Computed values

At the r2SCAN+rVV10 level, K2ZnTe2 (Ibam, No. 72) shows an average volume per atom of 35 A^3/atom.
According to r2SCAN meta-GGA, the ScGa/GaN(0001) interface has a specific interface energy γi of -0.43 J/m2.
According to r2SCAN meta-GGA, Zr3RhAl3Si2 (P-62m, No. 189) has a λ_dip (reflectance) of 490 nm and a dip reflectivity R_dip of 48 %.
At the DFT (PBEsol) level, SiO2 (Ibam) shows a wavenumber of the lowest-lying optical phonon at the Brillouin zone centre (negative if imaginary) of -41.18 cm^-1.
At the r2SCAN with HSE06 band edges level, a Zn atom occupying an In lattice site (ZnIn) in InF3 (R-3c, No. 167) (in the growth that favours it most) (remark: further charges may be stable) shows a formation energy with the Fermi level at midgap of 0.65 eV.
At the r2SCAN meta-GGA level, Rh6Ga5 (Immm) shows a closest Rh–Ga contact distance of 2.51 angstrom.
According to r2SCAN+U+rVV10 shifted to the HSE06 gap, Cs3Rb3VBr8 (R-3m) has an absorption threshold for vertical transitions at α = 1 μm⁻¹ of 5.27 eV, a computed absorption onset energy minus bandgap of 1.74 eV, an absorption threshold for vertical transitions at α = 10 μm⁻¹ of 5.70 eV, a direct-transition absorption coefficient α(589 nm) of 0.00 per μm and a photovoltaic efficiency limit of a 0.5 μm film from direct optical transitions of 0.0 %.
According to r2SCAN meta-GGA, Y3Cu6Sn5 (Immm, No. 71) has a perceptual lightness L* of 78, a CIE a* of 1, a yellowness (b*) of 4 and a CIELAB chroma C* of 4.
At the r2SCAN meta-GGA level, TmNiBi (F-43m) (remark: 4f levels left out) shows an E_hull of 0.0 meV per atom, a theoretical density of 11.22 g cm⁻³ and a spin-orbit-corrected formation energy per atom of -0.725 eV/atom.
According to r2SCAN meta-GGA, RuRh2Zn (P4/mmm, No. 123) has a small-sphere absorption in water over the 400–700 nm range of 7.7 μm²/μm³ and a small-sphere absorption in water over the 700–1350 nm range of 2.3 μm²/μm³.
At the r2SCAN meta-GGA level, ZnGa2SnN4 (I-4, No. 82) shows a wavenumber of the lowest-lying optical phonon at the Brillouin zone centre (negative if imaginary) of 161.0 cm^-1.
According to r2SCAN meta-GGA, CaIrGaAl (Cmc21) has a computed energy band gap of 0.0 eV.
At the GW (G0W0@r2SCAN) level, RbLi(NO3)2 (P-421m, No. 113) shows a computed energy band gap of 8.6 eV.
At the r2SCAN meta-GGA level, Mg3Ag4Ga2 (C2/m, No. 12) shows a plasma energy ħω_p of 6.54 eV, a root mean square (RMS) electron velocity on the Fermi surface of 10.5 ×10⁵ m/s, a ρ0 × λ of 12.6 ×10⁻¹⁶ Ω m², a ħω_p,min of 5.96 eV, a ħω_p (max) of 6.96 eV and a ρλ product along the best axis of 11.6 ×10⁻¹⁶ Ω m².
At the HSE06 + SOC level, holes in SrSn2As2 (R-3m) shows a max. power factor/τ (Seebeck magnitude ≥ 100 μV/K, T = 300 K) of 3.7 ×10¹⁰ W/(m K² s) and a max. power factor/τ (Seebeck magnitude ≥ 100 μV/K, T = 600 K) of 15 ×10¹⁰ W/(m K² s).
At the r2SCAN+U level, Cu2Fe2Ge4O13 (P21/m, No. 11) (remark: without scattering by spins) shows a r2SCAN+U phonon thermal conductivity in the a direction at 300 K from Boltzmann transport theory of 2.89 W/(m K), a r2SCAN+U phonon thermal conductivity in the b direction at 300 K from the Boltzmann transport equation of 2.90 W/(m K), a c-axis lattice thermal conductivity at 300 K from the Boltzmann transport equation with r2SCAN+U of 3.89 W/(m K), a lattice thermal conductivity along the most conductive direction at 300 K (BTE, r2SCAN+U) of 3.98 W/(m K) and a κl,avg (300 K, isotopically pure, BTE, r²SCAN+U) of 3.27 W/(m K).
According to r2SCAN + SOC, holes in ScInS3 (Cmc21) has a Seebeck coefficient α for a doping density of 1e+18/cm³ at 300 K of 478 μV K⁻¹, a Seebeck coefficient α for a doping density of 1e+19/cm³ at 300 K of 282 μV K⁻¹, a Seebeck coefficient α for a doping density of 1e+20/cm³ at 300 K of 111 μV K⁻¹ and a Seebeck coefficient α for a doping density of 1e+21/cm³ at 300 K of 32 μV K⁻¹.
According to HSE06 hybrid DFT, the P–P complex (PSi–PSi) in hafnon (HfSiO4) (remark: some electrons of P_Si–P_Si(-4) may be the host's own; P_Si–P_Si(-4) may not be converged) has a μ_spin(q = -4) of 0 μ_B.
At the r2SCAN + SOC level, conduction electrons in Ba3Ta2S8 (P2/m, No. 10) (remark: The undoped crystal's own electrons and holes change the coefficient by 10 μV/K or more up to 10¹⁸ per cm³ at 900 K, and the second set's often at heavier doping and lower temperature too. Those values hang on the gap, and on giving electrons and holes the same relaxation time. r2SCAN usually makes a gap too narrow. HSE06 gives these bands a gap of 1.36 eV) shows a peak thermoelectric power factor per relaxation time at 300 K of 2.8 ×10¹⁰ W/(m K² s), a peak thermoelectric power factor per relaxation time at 600 K of 6.5 ×10¹⁰ W/(m K² s) and a peak thermoelectric power factor per relaxation time at 900 K of 8.9 ×10¹⁰ W/(m K² s).
According to SevenNet-0+D3(BJ) (machine-learned potential), CdSnO3 (R-3c, No. 167) (+2% biaxial strain in the (0001) plane) has a strain energy of 10.21 meV per atom and an average in-plane stress (σxx + σyy)/2 (tensile > 0) of 6.424 GPa.
At the r2SCAN+rVV10 level, C8H14Cl4CuN4S2 (P-1) shows a H 1s orbital occupancy per atom of 0.6, a centroid of the occupied H 1s PDOS (E_VBM = 0) of -6.47 eV, a S 3p orbital occupancy per atom of 3.7, a centroid of the occupied S 3p PDOS (E_VBM = 0) of -3.95 eV, a Cl 3p orbital occupancy per atom of 5.6 and a centroid of the occupied Cl 3p PDOS (E_VBM = 0) of -2.14 eV.
At the r2SCAN meta-GGA level, UCoP2 (P4/nmm, No. 129) shows a Bader partial charge averaged over U sites of 1.58 e, a Bader partial charge averaged over Co sites of 0.04 e and a Bader partial charge averaged over P sites of -0.81 e.
According to r2SCAN+rVV10, LaPrI6 (Amm2, No. 38) has an electron effective mass along [010] of 0.86 m_e, a me* along a of 1.3 m_e and an electron effective mass along [001] of 1.7 m_e.
At the DFT-LDA level, MgZn7S5Se3 (Cm) shows a computed largest spacing between adjacent energy levels near the Fermi level of 1.525 eV and a computed ε(lowest unoccupied) − ε(highest occupied) of 1.525 eV.